DFT results

formula & symmetry & method & net magnetization [Bohr magnetons per atom] \\
\hline
orthorhombic TiNi5 & Cmmm, No. 65 & r2SCAN & 0.22 \\
LiFe2V3O8 & P4332 & r2SCAN+U & 0.29 \\
BaZrN2 & P4/nmm & r2SCAN+rVV10 & 0.00 \\
orthorhombic Ti2B3 & Cmcm, No. 63 & r2SCAN & 0.00 \\